DFT results

With r2SCAN meta-GGA, we obtain for Ba$_3$Ir$_4$Ga$_4$ [I$\bar{4}$3m] a quadrupole coupling size (Ga) of 47.5 MHz and a highest NQR line (Ga) of 23.7 MHz.

With r2SCAN meta-GGA, we obtain for ZrAl [P4/mmm] a quadrupole coupling size (Al) of 9.51 MHz and a highest NQR line (Al) of 2.85 MHz.